compound  symmetry  case  functional  remark  result  lab value
C21H14NOP  No. 4  -  r²SCAN+rVV10  -  CBM effective mass 23.00 m_0  -
Nb5Mn  No. 65  -  MACE-MPA-0 (machine-learned potential)  -  formation enthalpy -0.03 eV per atom  -
CsSiO6I  P312  -  DFT-HSE06  -  lowest zone-center optical phonon frequency (negative if imaginary) 52.26 cm^-1  -
PbGe2Si2  R3m  -  r²SCAN+rVV10  doubtful: it includes the strain energy of another functional's geometry  formation enthalpy 0.24 eV per atom  -
tricadmium silicate (Cd3SiO5)  No. 129  (0 0 1)-oriented surface, terminated by half a layer of Cd, with O beneath  DFT-r2SCAN  -  perpendicular relaxation of the outermost cadmium atoms away from the slab's central plane -0.56 Å  -
Rb3TlCe3S8  No. 166  -  r²SCAN+rVV10  -  volume per atom 30.0 Å3/atom  -
barytocalcite barium calcium carbonate  -  (1 0 0)-oriented surface, terminated by 3 O, with Ca beneath  DFT-r2SCAN  -  occupied surface-state energy relative to the VBM 0.24 eV; depth of empty surface states below the conduction band minimum 0.21 eV; azimuthally averaged tensile surface stress 0.5 N/m  -
CuP10  No. 2  point defect V_Cu (q = 0), 2i site at (0.23, 0.82, 0.75), Cu-rich conditions  r²SCAN+rVV10  -  energy of formation 1.46 eV  -
aragonite-type strontium carbonate  -  -  DFT-HSE06  -  high-frequency dielectric constant ε∞ 2.58; n 1.61; birefringence 0.143; sub-bandgap reflectance 0.054; high-frequency polarizability α∞ 5.32 Å³ per formula unit  refractive index = 1.62 (aragonite type, average over the principal directions), size of the birefringence = 0.15 (strontianite, single crystal, at 589 nm)
Ti4VPd3  P4/mmm  -  DFT-r2SCAN  -  DOS near EF (about ±0.2 eV) 1.114 states/eV per atom  -
beta-ruthenium tetraphosphide  No. 2  point defect V_P, Wyckoff site 2i, x = 0.27, y = 0.43, z = 0.45  DFT-HSE06  further charges may be stable  ε(0/+1) − Ev 0.68 eV; Ec − ε(0/+1) 1.24 eV; ε(-1/0) − Ev 1.09 eV; Ec − ε(-1/0) 0.84 eV; ε(-2/-1) − Ev 1.51 eV; Ec − ε(-2/-1) 0.42 eV  -
Pd2Ge  No. 194  -  PBEsol+DMFT  -  largest long-lived d-shell local moment in the paramagnetic state 0.028 μ_B; largest instantaneous d-shell magnetic moment 0.753 μ_B; quasiparticle mass enhancement 1/Z 1.031  -
Sr5Si3 on top of Si(100), with interfacial Se  -  -  r²SCAN with HSE06 band edges  this method failed its lab check  Schottky barrier Φn 0.23 eV; Schottky barrier Φp 0.89 eV  -
Ba3TaAs3O  No. 62  (0 1 0)-oriented surface, Ba-terminated, with As beneath, from the bulk band edges  DFT-HSE06  -  surface electron affinity (EA) 1.85 eV  -
Cu2GeTeS2  No. 44  -  r²SCAN shifted to the HSE06 gap  -  static refractive index n(0) 3.17; high-frequency dielectric constant ε∞ 10.0; index of refraction at 589 nm 3.89; birefringence Δn at long wavelengths 0.089; optical anisotropy Δn (589 nm) 0.733; absorption threshold for vertical transitions at α = 1 μm⁻¹ 1.32 eV  -
RuRh2  No. 139  -  DFT-r2SCAN  -  formation enthalpy 0.00 eV per atom  -
ScGaAl2N4  No. 65  +2.4% uniaxial deformation along [100]  DFT-r2SCAN  -  distance from gallium to the furthest atom in its first coordination sphere 2.114 Å; average Poisson strain -0.480 %  -
BaNd2PtO5  No. 127  -  DFT-r2SCAN  -  u_rms of O along c at 298 K 0.090 Å; rms displacement of O perpendicular to c at 298 K 0.095 Å  -
ordered V2Se0.25S0.75  No. 107  -  optB88-vdW  -  DOS near EF (about ±0.4 eV) 0.759 states/eV per atom  -
amorphous Fe0.52P0.25Co0.23 alloy  -  -  DFT-r2SCAN  a learned potential made the glass; this method failed its lab check  phonon contribution to the thermal conductivity at 300 K 0.82 W/m·K  -
calcite-type magnesium carbonate  -  point defect Cu_i  r²SCAN with HSE06 band edges  further charges may be stable  ε(+1/+2) − Ev 1.22 eV; Ec − ε(+1/+2) 5.94 eV; ε(0/+1) − Ev 5.33 eV; Ec − ε(0/+1) 1.83 eV; ε(-1/0) − Ev 5.70 eV; Ec − ε(-1/0) 1.46 eV  -
KCe2N3  P63/mmc  -  DFT-r2SCAN  -  occupation n_2p per N atom 3.9; VBM-referenced center of mass of the occupied N 2p partial DOS -1.27 eV  -
BiZnO2F  No. 99  -  DFT-r2SCAN  -  bulk elastic modulus 70 GPa  -
Ag7Au  No. 225  -  DFT-r2SCAN  -  electric field gradient Vzz at Au 0.00 ×10²¹ V/m²  -
C10H20O2  P21  -  r²SCAN+rVV10  -  CBM effective mass 3.70 m_0  -
Rb3Y2NpTe6  No. 12  -  r²SCAN+rVV10 shifted to the HSE06 gap  -  static refractive index n(0) 2.39; high-frequency dielectric constant ε∞ 5.72; index of refraction at 589 nm 2.65; birefringence Δn at long wavelengths 0.184; optical anisotropy Δn (589 nm) 0.374; absorption threshold for vertical transitions at α = 1 μm⁻¹ 2.30 eV  -
ZnTe  F-43m  +2.25% biaxial strain in the (111) plane  DFT-r2SCAN  -  strain energy Es 8.944 meV/atom; average of the two in-plane principal stresses (tension taken as positive) 2.204 GPa  -
Zr4Co4Si7  No. 139  -  DFT-r2SCAN  -  absorptive part ε2 of the interband dielectric function averaged from 800 to 2500 nm 37  -
BaIr2B2  No. 139  -  DFT-r2SCAN  another defect is cheaper  minimum swap energy ΔE_swap over pairs of unlike atoms 4.10 eV  -
CaPAsO6  No. 149  -  DFT-r2SCAN  -  formation enthalpy -2.26 eV per atom  -
Zr3FeAl3Sn2  No. 189  -  DFT-r2SCAN  -  zirconium 4d density of states at the Fermi energy per eV per zirconium atom 0.77; iron 3d density of states at the Fermi energy per eV per iron atom 0.75; aluminum 3p density of states at the Fermi energy per eV per aluminum atom 0.14; tin 5s density of states at the Fermi energy per eV per tin atom 0.008; tin 5p density of states at the Fermi energy per eV per tin atom 0.078  -
C12H7Cl4NO2S  No. 2  -  r²SCAN+rVV10  -  hole mass mh at 9 degrees from [10−1] 18 m_0  -